Simulation summary

Within r²SCAN+rVV10, defect chalcopyrite ZnGa$_2$Te$_4$ is found to have an energy required to release Te as the elemental solid of 0.40 eV per Te atom and a weight loss as tellurium in the first decomposition step of 17.8 %.